Simulation summary

## C4F4S3 in P-1, no. 2
r²SCAN+D3(BJ) results
volume of the conventional unit cell (Z = 2): 347.3 Å³